Calculated properties

| Crystal | Space group | Functional | Magnetic moment per formula unit [μB] |
|---|---|---|---|
| AcSb2O4I | C2/m, no. 12 | r²SCAN+rVV10 | 0.00 |
| GaCaGe | P6_3/mmc, no. 194 | DFT (PBEsol) | 0.00 |
| CsBS4 | P4/ncc, no. 130 | r²SCAN+rVV10 | 0.00 |
| Cr3AlZn2Te8 | R-3m, no. 166 | DFT (r2SCAN) | 0.00 |